First-principles data

Formula	Space group	Theory	Bulk modulus [GPa]
Al$_{2}$Se$_{3}$ (dialuminum triselenide)	Cc, #9	r2SCAN meta-GGA	35